Simulation summary

Task: estimate the r2SCAN+U result for Ti3O5 (space group #12).
Answer: frequency of the highest phonon mode 817 cm^-1, maximum longitudinal phonon frequency at the Gamma point 817 cm^-1, first moment of the normalized phonon density of states 380 cm^-1, Debye temperature from the mean lattice vibrational frequency 728 K, maximum phonon gap width Δω_max 0 cm^-1 and E_ZPE 70.6 meV atom⁻¹

Task: estimate the r2SCAN+rVV10 result for Y2In3PuTe6 (space group C2/m).
Answer: plutonium 5f band centre (filled states only, valence band top at zero) -1.15 eV, per-atom electron population of the occupied Te(5s) states 1.7, tellurium 5s band centre (filled states only, valence band top at zero) -11.29 eV, per-atom electron population of the occupied Te(5p) states 4.5 and tellurium 5p band centre (filled states only, valence band top at zero) -2.85 eV